DFT results

When Y2PaC2H3 in R-3m is calculated with PBEsol, fully quasi-harmonic, the mean linear thermal expansion coefficient at 300 K (full QHA, PBEsol) is 9.7 ppm/K. When AlTiAu2 in Fm-3m is calculated with PBEsol, fully quasi-harmonic, the mean linear thermal expansion coefficient at 300 K (full QHA, PBEsol) is 16.0 ppm/K. When Cu4PS in P4/mmm is calculated with PBEsol, the mean linear thermal expansion coefficient at 300 K (full QHA, PBEsol) is 22.7 ppm/K and the fraction of the positive thermal expansion canceled by negative-Grüneisen modes at 300 K (PBEsol) is 0.0 %. When Zn2Al in Cmmm is calculated with PBEsol, fully quasi-harmonic, the mean linear thermal expansion coefficient at 300 K (full QHA, PBEsol) is 28.4 ppm/K.